PET-OMAD-S (machine-learned potential) run on Ga1 V2 (I4/mmm) finished: lowest zone-center optical phonon frequency (negative if imaginary) = 206.0 1/cm, mean coefficient of linear thermal expansion at T = 300 K = 8.982 ppm/K, average Grüneisen parameter at 300 K = 1.502, C_p at 300 K = 69.69 J/(mol K), entropy S at T = 298.15 K = 83.82 J/(mol K)
DFT-r2SCAN run on Nb3 V2 W2 (C2/m) finished: distance to the convex hull = 79 meV/atom, atomisation energy per atom = 6.36 eV per atom, electronic density of states at the Fermi level N(E_F) = 1.10 per eV per atom, Sommerfeld parameter γ from the bare DOS at E_F = 18.13 mJ/(mol K²), density = 11.06 g/cm³, DFT+SOC formation energy = 0.013 eV per atom
DFT-r2SCAN run on Al1 Se1 Y2 (Cmcm) finished: distance to the convex hull = 0.0 meV/atom, atomisation energy per atom = 4.89 eV per atom, electronic density of states at the Fermi level N(E_F) = 0.42 per eV per atom, Sommerfeld parameter γ from the bare DOS at E_F = 3.96 mJ/(mol K²), density = 4.78 g/cm³
DFT-r2SCAN run on Ba1 Cr1 F1 Se2 (P2₁/m) finished: phonon entropy S_ph(50 K) = 22.5 J/(mol K), phonon entropy S_ph(100 K) = 64.0 J/(mol K), phonon entropy S_ph(200 K) = 129.5 J/(mol K), phonon entropy S_ph(298 K) = 174.5 J/(mol K), phonon entropy S_ph(600 K) = 258.5 J/(mol K), phonon entropy S_ph(1000 K) = 321.5 J/(mol K)
r2SCAN+U run on Ce1 O6 Sr1 Ti2 (I-42m) finished: distance to the convex hull = 19 meV/atom, electronic density of states at the Fermi level N(E_F) = 0.22 per eV per atom, Sommerfeld parameter γ from the bare DOS at E_F = 5.1 mJ/(mol K²), density = 5.78 g/cm³
PET-MAD, by thermodynamic integration run on Hf4 Sc18 Zn41 (P3) finished: m.p. (universal ML force field) = 1167 K, uMLIP-predicted latent heat of melting = 844 kJ/mol, relative volume change upon melting from a universal machine-learning interatomic potential = 2.9 %
PET-MAD, harmonic, on a structure that the potential relaxed and DFT didn't run on TaPtTe3 (C2/m) finished: upper-to-lower edge frequency ratio of the lowest phonon band gap (machine-learning potential, 1 if no gap) = 1, vibrational zero-point energy calculated with a machine learning force field = 20.7 meV/atom, S_vib (298 K, MLIP) = 218.5 J/(mol K)
PBEsol+DMFT run on Ba1 O5 Rh1 Sr2 (Immm) finished: γ = 11.043 mJ/(mol K²)
PBEsol+DMFT run on Fe1 Sb1 V1 (P6₃/mmc), uniaxial strain ε = +3% along [1-100] finished: γ = 17.583 mJ/(mol K²)
DFT-r2SCAN run on Ag1 Ca1 Sb1 (P-62m) finished: distance to the convex hull = 0.0 meV/atom, atomisation energy per atom = 3.31 eV per atom, electronic density of states at the Fermi level N(E_F) = 0.003 per eV per atom, Sommerfeld parameter γ from the bare DOS at E_F = 0.021 mJ/(mol K²), density = 6.02 g/cm³, DFT+SOC formation energy = -0.807 eV per atom
r2SCAN+rVV10 run on amorphous Ge₀.₁₅Sb₀.₁₃Te₀.₇₂ (remark: a learned potential made the glass) finished: vibrational entropy S_vib at 300 K = 5.95 k_B per atom, ZPE = 18.0 meV/atom
DFT-r2SCAN run on Pd1 Tl2 (I4/mcm) finished: distance to the convex hull = 5 meV/atom, atomisation energy per atom = 2.92 eV per atom, electronic density of states at the Fermi level N(E_F) = 0.40 per eV per atom, Sommerfeld parameter γ from the bare DOS at E_F = 2.85 mJ/(mol K²), density = 12.65 g/cm³, DFT+SOC formation energy = -0.168 eV per atom